First-principles data

Compound; Space group; Theory; Conventional cell volume [Å³]; Number of atoms in the cell
Al2 B3 Ga1 P6; No. 8; DFT (PBE); 387.9; 24